First-principles data

We ran r2SCAN meta-GGA on chromium cobalt germanide (CrCoGe) (Pnma) and found that its electron mass (along c) is 2.6 m_e, its electron mass (along b) is 3.3 m_e and its electron mass (along a) is 7.6 m_e.
We ran r2SCAN+rVV10 with HSE06 band edges on a hydrogen interstitial defect (H_i) in aurous chloride (I41/amd) and found that its transition level above valence band (+1/0) is 0.85 eV, its transition level below conduction band (+1/0) is 1.30 eV, its transition level above valence band (0/-1) is 0.94 eV and its transition level below conduction band (0/-1) is 1.21 eV.
We ran r2SCAN+rVV10 on La8Ir3Te4S (R-3m) and found that its colour CIELAB (L*) is 66, its colour CIELAB (a*) is -3, its colour CIELAB (b*) is -9 and its colour CIELAB (C*) is 9.
We ran r2SCAN meta-GGA on magnesium phosphide (MgP2) (Pna21) (at 600 K) and found that its lattice thermal conductivity within one 100 nm grain (a) is 2.8 W/(m K), its lattice thermal conductivity within one 100 nm grain (b) is 3.2 W/(m K) and its lattice thermal conductivity within one 100 nm grain (c) is 4.1 W/(m K).
When KSn3Br7 (C2/m) is calculated with r2SCAN+rVV10, the energy above hull is 68 meV/atom, the cohesive energy is 2.96 eV/atom, the density is 4.50 g/cm³ and the formation energy with spin-orbit coupling is -0.980 eV/atom.
We ran rVV10 on TaHf2S2Se4 (P3m1) (remark: without LO-TO splitting) and found that its top optical phonon is 314 cm⁻¹.
We ran HSE06 hybrid DFT on Ga2OSe2 (R-3m) and found that its calculated band gap is 2.80 eV.
We ran r2SCAN meta-GGA on V5WMo6 (Immm) (remark: metallic, and in good metals electrons carry most of the heat) and found that its bulk over shear modulus is 2.91, its longitudinal sound speed is 6.13 km/s, its transverse sound speed is 2.98 km/s, its mean sound speed is 3.34 km/s, its Debye temperature is 408 K and its minimum lattice thermal conductivity is 1.1 W/(m K).
We ran r2SCAN meta-GGA on the V-Pd compound VPd7 (I4/mmm) and found that its largest spin moment within a sphere is 1.44 μB.
In experiments on GaPO4 (P3121), the density is 3570 kg/m³, or 3.57 g/cm³. When gallium(III) phosphate (P21) is calculated with r2SCAN meta-GGA, the shear modulus is 15.0 GPa, the Young's modulus is 36.9 GPa, the Poisson ratio is 0.23, the density is 3.04 g/cm³, the hydrostatic bulk modulus is 21.7 GPa and the universal anisotropy index is 1.6.
We ran r2SCAN meta-GGA on the Zr-Zn compound Zr3Zn5 (Cmcm) and found that its resistivity times mean free path along worst axis is 20.3 ×10⁻¹⁶ Ω m².
When a filled skutterudite LaPt4Ge12(211) slab (top layer Ge, then LaPt2) is calculated with r2SCAN meta-GGA, the work function is 4.17 eV.
We ran r2SCAN meta-GGA on thulium copper arsenide (TmCuAs2) (P4/nmm) and found that its superconducting gap without 4f moments is 0.073 meV, its gap spread without 4f moments is 210 %, its London penetration depth without 4f moments is 44 nm, its coherence length without 4f moments is 2200 nm, its Sommerfeld coefficient with phonon enhancement is 2.4 mJ/(K² mol of formula units) and its states of both spins at Fermi level is 0.17 per eV per atom.
We ran r2SCAN+rVV10 shifted to the HSE06 gap on C20H20Cl2CoN4O10 (P-1) and found that its onset of direct absorption at 1 per μm is 3.53 eV, its calculated onset above band gap is 0.03 eV, its onset of direct absorption at 10 per μm is 5.28 eV, its direct absorption at 589 nm is 0.00 per μm and its efficiency of an ideal solar cell 0.5 μm thick by direct absorption is 1.1 %.
We ran AM05+SOC on the Mg-Sc-Cu compound Mg2ScCu (F-43m) and found that its volume is 18.4 Å³ per atom.
We ran r2SCAN meta-GGA on PrBS3 (Pna21) and found that its mean on site force constant (Pr) is 112 N/m, its mean on site force constant (B) is 296 N/m and its mean on site force constant (S) is 165 N/m.
We ran r2SCAN+rVV10 with HSE06 band edges on the orthorhombic AlInN2(100) [wurtzite (11-20)]/tetragonal LuVO4(110) heterojunction and found that its valence offset (film less substrate) is 2.74 eV and its conduction offset (film less substrate) is 0.84 eV.
We ran r2SCAN meta-GGA on TaNb6Rh2 (C2/m) and found that its colour CIELAB (L*) is 86, its colour CIELAB (a*) is 0.00, its colour CIELAB (b*) is 7 and its colour CIELAB (C*) is 7.
When C3H12N12O2 (P-1) is calculated with HSE06 hybrid DFT, the calculated band gap is 4.53 eV.
When erbium iridium germanide (ErIrGe) (Pnma) is calculated with r2SCAN meta-GGA, the bulk modulus is 152 GPa.
When iron indium aluminum oxide (FeIn2AlO6) (R3) is calculated with r2SCAN+U, the highest phonon frequency is 678 cm-1, the highest longitudinal phonon frequency at gamma is 671 cm-1, the mean phonon frequency is 371 cm-1, the Debye temperature of the mean phonon frequency is 712 K, the widest phonon gap is 20 cm-1 and the zero point energy is 69.0 meV/atom.
We ran r2SCAN+rVV10 on silver bismuth chloride (Ag6BiCl12) (R-3) and found that its energy of formation is -0.70 eV per atom.
When a gallium substitutional on tantalum (Ga_Ta) in cubic potassium metatantalate (1 in 8) is calculated with LAK, the net spin moment of the cell is 1.999 μB and the largest spin moment on one atom is 0.186 μB.
We ran HSE06 hybrid DFT on a BiSiTe3(0001) slab (R-3) (top layer 3 Te, then Si, from the bulk band edges) and found that its surface electron affinity is 3.93 eV.
We ran r2SCAN meta-GGA on the Ba-Zn-Ga-Al compound BaZn2GaAl (I-4m2) and found that its interband ε2 (3 eV) is 13 and its interband ε2 (5 eV) is 6.2.
We ran r2SCAN + spin-orbit coupling on n-type carriers in hafnium rhodium boride (HfRh3B) (Pm-3m) (remark: The undoped crystal's own electrons and holes change the coefficient by 10 μV/K or more up to 10¹⁹ per cm³ at 300 K, up to 10²⁰ at 600 K and up to 10²⁰ at 900 K, and the second set's often at heavier doping and lower temperature too. Those values hang on the gap, and on giving electrons and holes the same relaxation time. r2SCAN usually makes a gap too narrow. HSE06 gives these bands a gap of 0.11 eV) and found that its Seebeck coefficient at 900 K (doping 1e+18 per cm³) is -21 μV/K, its Seebeck coefficient at 900 K (doping 1e+19 per cm³) is -25 μV/K and its Seebeck coefficient at 900 K (doping 1e+20 per cm³) is -63 μV/K.
We ran DFT (PBEsol) on TiVCSi (P-3m1) and found that its volume is 11.8 Å³ per atom.
We ran HSE06 hybrid DFT on KAs4O6I (P6/mmm) and found that its calculated least direct gap is 4.19 eV, its calculated band gap with spin-orbit coupling is 3.54 eV and its calculated least direct gap with spin-orbit coupling is 4.09 eV.
We ran r2SCAN + spin-orbit coupling on the Co-Rh-Ga compound CoRh6Ga (C2/m) and found that its magnetic anisotropy constant is 0.75 MJ/m³ and its magnetic anisotropy energy is 0.51 meV per magnetic atom.
We ran rev-vdW-DF2 on zirconium hafnium selenide (ZrHf3Se8) (R-3m) (remark: doubtful: the gap is so narrow that the bands may be inverted) and found that its hole mass (harmonic mean over directions) is 0.243 m_e.
We ran r2SCAN meta-GGA on zinc-blende beryllium polonide and found that its bulk modulus is 51 GPa.
When the (001) surface of Nb3WMo (I4mm) is calculated with r2SCAN meta-GGA (remark: on the first side of (001), next to Nb), the energy of H2's fragments side by side in r2SCAN is -1.55 eV.